| Formula | Space group | System | Functional | Remark | Result |
|---|---|---|---|---|---|
| Cd2VO4 | C2/m | - | DFT (PBEsol) | - | shear sound speed (polycrystalline) 2.394 km s⁻¹; Debye temperature from elastic constants 341.5 K |
| MgHf3Co8 | P3m1 | - | r2SCAN+SOC | - | spin magnetization 0.73 T |
| GdCo2B2 | I4/mmm | - | r2SCAN meta-GGA | - | average net Bader charge per Gd atom 1.62 e; average net Bader charge per Co atom -0.20 e; average net Bader charge per B atom -0.61 e |
| ScNi2Zn4 | I4/mmm | - | r2SCAN meta-GGA | - | rigidity modulus 55.3 GPa; Young's modulus (Y) 145 GPa; Poisson's ratio ν 0.31; density 7.37 g/cm3; hydrostatic bulk modulus 129 GPa; A^U 0.91 |
| TaNiAl | F-43m | - | r2SCAN meta-GGA | - | density 9.37 g/cm3; signed distance to the hull of all other phases (positive above) 105 meV atom⁻¹ |
| tetragonal Ba2SnO4(001) on a monoclinic Ga2O3(100) substrate | - | - | r2SCAN+rVV10 with HSE06 band edges | - | valence band offset (Ba2SnO4 relative to Ga2O3) 0.921 eV; conduction band offset (Ba2SnO4 relative to Ga2O3) 1.18 eV |
| YMg2Rh3 | P-3m1 | - | r2SCAN meta-GGA | - | density of states at the Fermi level 0.48 per eV per atom |
| cobalt titanium trioxide | R-3 | (0001) surface, 13.8 Å film | DFT (PBEsol) | - | mean nearest-neighbour (NN) spacing 1.887 Å; geometric slab thickness excluding atomic radii 12.12 Å; minimum atomic pair distance r_min 1.824 Å |
| Ti2In | P6_3/mmc | (11-20) surface, 4.7 Å film | HSE06 hybrid DFT | doubtful: it includes the strain energy of another functional's geometry | surface energy σ 1.6 J/m^2 |
| erbium pyrogermanate (Er2Ge2O7) | - | F-for-O substitution, site 8b at 0.03 0.08 0.87 | r2SCAN with HSE06 band edges | 4f levels left out | (+/-) charge transition level above the VBM 4.10 eV; (+/-) charge transition level below the CBM 1.67 eV |
| Nb5Ge3 | I4/mcm | at 300 K | r2SCAN meta-GGA | - | cubic anharmonic force as a percentage of the harmonic force at classical thermal displacements 12; percentage contribution of four-phonon processes to the scattering of heat-carrying phonons 4; coherences' conductivity κC as a percentage of total lattice thermal conductivity 2 |
| Eu5(PO4)3Cl | P6_3/m | - | r2SCAN meta-GGA | - | number of 5d electrons per europium atom in filled states 0.8; centre of gravity of the occupied Eu 5d states with respect to the top of the valence band -7.30 eV; number of 4f electrons per europium atom in filled states 7.0; centre of gravity of the occupied Eu 4f states with respect to the top of the valence band -0.19 eV; number of 3p electrons per phosphorus atom in filled states 1.1; centre of gravity of the occupied P 3p states with respect to the top of the valence band -9.40 eV |
| ZnBe3Se4 | P-43m | Al-for-Be substitution | r2SCAN with HSE06 band edges | - | unpaired electron count at charge +1 0.00; unpaired electron count at charge 0 1; unpaired electron count at charge -1 0.00 |
| Li2MgTl | Fm-3m | - | r2SCAN meta-GGA | - | D(EF) with spin-orbit interaction 0.30 per eV per atom |
| calcium hydride iodide | P4/nmm | - | r2SCAN+rVV10 | - | √⟨u²⟩ per Cartesian component for Ca at 298 K 0.112 Å; √⟨u²⟩ per Cartesian component for H at 298 K 0.159 Å; √⟨u²⟩ per Cartesian component for I at 298 K 0.118 Å |
| Cs3Hg2MnCl9 | R-3m | - | r2SCAN+U+rVV10 | - | energy above the convex hull 13 meV atom⁻¹; density 4.42 g/cm3; spin-orbit-corrected formation energy per atom -1.601 eV per atom |
| SrP15 | P-1 | - | r2SCAN+rVV10 | - | elastic stiffness constant C11 55.3 GPa; elastic stiffness constant C12 32.4 GPa; elastic stiffness constant C13 16.2 GPa; elastic stiffness constant C22 128 GPa; elastic stiffness constant C23 13.7 GPa; elastic stiffness constant C33 39.2 GPa |
| La2PTe | R-3m | - | SG4 | - | DOS within ~0.2 eV of EF 0.420 states/eV per atom; average Fermi velocity 5.406 10⁵ m/s; direction-averaged Drude plasma frequency 3.594 eV; basal-plane Drude plasma energy ħω_p 3.937 eV; ħω_p,c 2.784 eV; (ρλ)_avg over directions 22.40 10⁻¹⁶ Ω m² |
| Zr3IrGa5 | P31m | - | HISS | - | DOS within ~0.4 eV of EF 0.306 states/eV per atom |
| SrPdSi | P2_13 | - | r2SCAN+SOC | The undoped crystal's own electrons and holes change the coefficient by 10 μV/K or more up to 10²¹ per cm³ at 300 K, up to 10²¹ at 600 K and up to 10²¹ at 900 K, and the second set's often at heavier doping and lower temperature too. Those values hang on the overlap, and on giving electrons and holes the same relaxation time. HSE06 gives these bands no gap | intrinsic thermopower at room temperature with a scattering rate proportional to the density of states 4 uV/K; intrinsic thermopower at 600 K with a scattering rate proportional to the density of states 8 uV/K; intrinsic thermopower at 900 K with a scattering rate proportional to the density of states 13 uV/K |
| O3-NaScO2 | R-3m | temperature: 300 | HSE06 hybrid DFT | - | phonon thermal conductivity in the direction of highest conductivity at room temperature from HSE06 Boltzmann transport calculations 15.05 W/m·K; Tr(κL)/3 of the isotope-pure crystal at room temperature from the phonon Boltzmann equation with HSE06 12.24 W/m·K; Γ_4ph/Γ_total of heat-carrying modes (300 K, BTE, HSE06) 9.4 %; cutoff MFP giving half of the total lattice thermal conductivity at room temperature by the BTE with the HSE06 hybrid functional 14.5 nm; a-axis lattice thermal conductivity at room temperature (BTE, HSE06) 15.05 W/m·K; κ_lat along the b axis at room temperature from the phonon Boltzmann equation in HSE06 15.05 W/m·K |
| AlGaN (Al content 56.25%)/AlGaN (Al content 68.75%) interface, strained to AlN (0001) | - | - | HSE06+SOC | - | conduction band offset (Al0.6875Ga0.3125N relative to Al0.5625Ga0.4375N) 0.182 eV; computed band gap of Al0.5625Ga0.4375N 4.539 eV; computed band gap of Al0.6875Ga0.3125N 4.797 eV |
| SnGe3O6 | R3 | - | rVV10 | - | lowest ω_opt(Γ) (< 0 if imaginary) 123.2 cm^-1 |
| Li6Mn2O5F2 | P1 | - | r2SCAN+U | - | magnetic moment 0.0 μB/atom |
| CuCd2GaTe4 | I-42m | electron transport | r2SCAN+SOC | The undoped crystal's own electrons and holes change the coefficient by 10 μV/K or more up to 10¹⁸ per cm³ at 900 K, and the second set's often at heavier doping and lower temperature too. Those values hang on the gap, and on giving electrons and holes the same relaxation time. r2SCAN usually makes a gap too narrow. HSE06 gives these bands a gap of 1.09 eV | Seebeck coefficient α for a doping density of 1e+18/cm³ at 900 K -357 uV/K; Seebeck coefficient α for a doping density of 1e+19/cm³ at 900 K -252 uV/K; Seebeck coefficient α for a doping density of 1e+20/cm³ at 900 K -152 uV/K |
| La2CoN3 | Immm | - | r2SCAN meta-GGA | - | electric field gradient Vzz at La -6.05 ×10²¹ V/m²; lanthanum electric field gradient (EFG) asymmetry parameter 0.13; La quadrupolar coupling magnitude 30.2 MHz; position of the highest-frequency peak in the lanthanum NQR spectrum 6.45 MHz; electric field gradient Vzz at Co -4.93 ×10²¹ V/m²; cobalt electric field gradient (EFG) asymmetry parameter 0.30 |
| Fe2S3N | C2/m | C2/m order with 50% unlike pairs | BEEF-vdW | doubtful: it includes the strain energy of another functional's geometry | ΔHf -0.1 eV per atom |
| Na3Cr3GeO8 | R-3m | - | r2SCAN+U | - | ⟨V_Bader⟩(Na) 7.8 Å³; ⟨V_Bader⟩(Cr) 7.9 Å³; ⟨V_Bader⟩(Ge) 6.2 Å³; ⟨V_Bader⟩(O) 13.5 Å³ |
| glassy SiLaTaON (31.4 at.% Si, 2.1 at.% La, 2.1 at.% Ta, 50.2 at.% O and 14.1 at.% N) | - | - | a learned potential | - | density 3.062 g/cm3; atomic number density 71.790 atoms/nm³; mean cation coordination number 4.215 |
| ZrOTe | P4/nmm | missing Te atom, in the growth that favours it most | r2SCAN+rVV10 with HSE06 band edges | further charges may be stable | defect formation enthalpy with the Fermi energy at midgap 1.24 eV |
| CuZn2AlS4 | I-42m | F-for-S substitution, in the growth that favours it most | r2SCAN with HSE06 band edges | - | E_form at the VBM (q = +1) 0.55 eV; E_form at the VBM (q = -1) 4.70 eV |
| Ba5(BO3)3Cl | C222_1 | - | r2SCAN meta-GGA | - | wavenumber of the most intense Raman band 245 cm^-1; percent of the area under the Raman spectrum due to the strongest band 13; scattering efficiency per unit path length and solid angle of the strongest Raman peak 17 ×10⁻⁹ per cm per sr; Raman efficiency (total) 140 ×10⁻⁹ per cm per sr; average electronic contribution to the dielectric constant 3.09 |